HfPtMnO6 in P42nm was studied in r²SCAN+U and HSE06, where its position of the strongest infrared absorption band equals 507 cm-1, its absolute infrared intensity of the most intense band equals 2752 km/mol, its total infrared absorption intensity equals 9270 km/mol and its ωLO,max equals 781 cm-1.
Within r2SCAN meta-GGA, AuYGe in P-62m is found to have a B0 of 101 GPa.
NiZr2GeSi in C2/m was studied in r2SCAN meta-GGA, where its real part of the dielectric constant at a wavelength of 633 nm equals 3.9 and its imaginary dielectric function ε2(633 nm) equals 20.
Zn5AgMg6 in Cmmm was studied in r2SCAN meta-GGA, where its ε2 at 0.5 eV excluding the intraband (Drude) term equals 70, its ε2 at 0.75 eV excluding the intraband (Drude) term equals 55, its ε2 at 1 eV excluding the intraband (Drude) term equals 81, its ε2 at 1.25 eV excluding the intraband (Drude) term equals 52, its ε2 at 1.5 eV excluding the intraband (Drude) term equals 26 and its ε2 at 2 eV excluding the intraband (Drude) term equals 8.8.
Within HISS, Ir3Ru2NiBa3As6 in F222 ((100)-plane biaxial strain: -1.2%) is found to have a calculated band gap of 0.00 eV.
In3PSb2 in P3m1 was studied in DFT-LDA, where its near-Fermi-level density of states (DOS, window half-width ≈ 0.2 eV) equals 0.057 states/eV per atom, its shear modulus (VRH average) equals 24.10 GPa, its aggregate Young's modulus Y (VRH) equals 62.61 GPa, its C11 equals 87.31 GPa, its C12 equals 35.87 GPa and its C13 equals 30.93 GPa.
Within r2SCAN meta-GGA, Fe4MnV in P2/c is found to have an abs(CQ) for Mn of 6.72 MHz and a highest nuclear quadrupole resonance frequency of manganese of 1.99 MHz.
CoBaSb2 in Cmcm was studied in r²SCAN with spin–orbit coupling, where its MAE density equals 0.50 MJ/m³ and its MCA energy equals 0.32 meV per magnetic atom.
Within DFT (PBEsol), AlGaAsSb in Pmm2 (remark: without LO-TO splitting) is found to have a maximum zone-center phonon frequency (no LO-TO splitting) of 342 cm-1.
Within B1WC, HgLaO6I in P312 is found to have a calculated band gap of 3.10 eV.
Within MACE-MPA-0 (machine-learned potential), Al4NSb3 in I-42m (ε_[110] = +1.5%, uniaxial) is found to have a softest optical mode frequency at q = 0 (negative if unstable) of 64.62 cm-1.
PdNiFe2 in P4/mmm was studied in r2SCAN meta-GGA, where its B0 equals 184 GPa.
Within r²SCAN+U, MoYF6 in R-3 is found to have a me* (∥ ab) of 4.9 m_0 and an electron effective mass along c of 9.0 m_0.
Within r2SCAN meta-GGA, the (10-12) surface of Ag3Ni2O6 in P63/mcm is found to have an electron work function of 6.56 eV.
Within HSE06 hybrid DFT, HfZr9Ga6O2 in P1 (far pair) (remark: doubtful: it includes the strain energy of another functional's geometry) is found to have a pair binding energy (negative = bound) of -0.153 eV.
LaCmO2Cl2 in P4mm was studied in r2SCAN meta-GGA, where its formation energy per atom equals -3.38 eV/atom.
The V_Al defect in Al3ScC3 in P63/mmc (4f position, fractional coordinates 1/3, 2/3, 0.63) was studied in r²SCAN with HSE06 band edges, where its transition level (3+/3-) above Ev equals 0.21 eV and its transition level (3+/3-) below Ec equals 0.54 eV.
Within r2SCAN meta-GGA, CsTmO2 in R-3m is found to have an average electron effective mass of 0.47 m_0.
IrCo3 in Pmmn was studied in r2SCAN meta-GGA, where its C44 equals 73.9 GPa, its C55 equals 76.9 GPa and its C66 equals 99.2 GPa.
Within r2SCAN meta-GGA, Sn3InIr2Sr2 in Cm is found to have a CIELAB lightness L* of 72, a CIELAB a* of 3, a b* of 1 and a CIELAB chroma C* of 3.
Within r²SCAN+rVV10, MnCe2Tl3Se6 in C2/m is found to have a size of the spin moment per cerium atom with spin-orbit interaction included of 0.60 μB and a size of the spin moment per manganese atom with spin-orbit interaction included of 4.45 μB.
cubic ScPt (110) on a cubic MgSe2 (110) substrate was studied in r²SCAN+rVV10, where its smallest cross-interface atomic separation equals 2.45 Å and its interfacial dipole energy equals -0.34 eV.
AlGaV in Cmmm was studied in r2SCAN meta-GGA, where its V-site Vzz equals 1.46 ×10²¹ V/m², its EFG asymmetry parameter η at the V site equals 0.10, its abs(CQ) for V equals 1.83 MHz, its highest nuclear quadrupole resonance frequency of vanadium equals 0.392 MHz, its Ga-site Vzz equals -6.67 ×10²¹ V/m² and its EFG asymmetry parameter η at the Ga site equals 0.75.
Holes in rocksalt BiY was studied in r²SCAN with spin–orbit coupling (remark: The undoped crystal's own electrons and holes change the coefficient by 10 μV/K or more up to 10²¹ per cm³ at 300 K, up to 10²¹ at 600 K and up to 10²¹ at 900 K, and the second set's often at heavier doping and lower temperature too. Those values, of which some even have their sign reversed, hang on the overlap, and on giving electrons and holes the same relaxation time. r2SCAN can close a real gap. HSE06 gives these bands no gap), where its absolute Seebeck coefficient S(T = 600 K) at doping level N = 1e+18 cm⁻³ equals -13 uV/K, its absolute Seebeck coefficient S(T = 600 K) at doping level N = 1e+19 cm⁻³ equals -13 uV/K, its absolute Seebeck coefficient S(T = 600 K) at doping level N = 1e+20 cm⁻³ equals -12 uV/K and its absolute Seebeck coefficient S(T = 600 K) at doping level N = 1e+21 cm⁻³ equals -1 uV/K.
amorphous La0.66Al0.21Ti0.13O1.565 was studied in r²SCAN with HSE06's shift (remark: a learned potential made the glass), where its calculated Tauc bandgap Eg equals 4.715 eV and its n at 633 nm equals 2.037.
Within r²SCAN+rVV10, PuCdTlCl6 in P-31c is found to have an E above hull of 68 meV per atom, an atomization energy per atom of 3.51 eV/atom, a crystallographic density Dx of 4.60 g/cc and an energy of formation including the spin-orbit interaction of -1.782 eV/atom.
The H_i–V_Ga center in monoclinic Ga2O3 was studied in HSE06 hybrid DFT (remark: v_Ga–H_i(+2) can rearrange into a lower defect; the host may rearrange around v_Ga–H_i(+2); v_Ga–H_i can rearrange into a lower defect; shallow levels aren't counted), where its highest thermodynamically stable charge state equals 2 e.
rocksalt TlBr in Fm-3m was studied in r²SCAN+rVV10, where its E above hull equals 34 meV per atom, its atomization energy per atom equals 2.84 eV/atom, its crystallographic density Dx equals 6.56 g/cc and its energy of formation including the spin-orbit interaction equals -0.836 eV/atom. Measurements on TlBr (Pm-3m) find a cohesive energy of 2.4 eV per atom, a density of 7.57 g/cm³ (single crystal, 293 K) and a formation enthalpy of -41.5 kcal/mol (298 K).
Within r2SCAN meta-GGA, Zn4PdBa2Ge3 in P-4m2 is found to have a 450 nm reflectance of 54 %, a 550 nm reflectance of 54 %, a 633 nm reflectance of 50 % and a 650 nm reflectance of 50 %.
Within PET-OMat-S (machine-learned potential), PtVGe in P21/m ((100)-plane biaxial strain: +1.5%) is found to have a strain energy of 4.519 meV per atom and an avg. in-plane stress (+ = tension) of 3.017 GPa.
Y5Bi in Cmmm was studied in r2SCAN meta-GGA, where its Fermi-level DOS projected onto Y 4d orbitals (per eV per Y atom) equals 0.84, its Fermi-level DOS projected onto Bi 6s orbitals (per eV per Bi atom) equals 0.020 and its Fermi-level DOS projected onto Bi 6p orbitals (per eV per Bi atom) equals 0.24.
Within r2SCAN meta-GGA, Bi4Rh6Ca in P-6m2 is found to have a bare conduction-electron plasma energy Ep of 2.85 eV, a lowest of the three principal unscreened plasma energies of 2.73 eV, a ħω of the lowest plasmon of 15.89 eV, an absorptance averaged over the solar spectrum in the opaque limit of 46 %, a visible light transmission (VLT) through a 10 nm film of 22 % and a spectral width of the indefinite-permittivity range of 0.00 eV.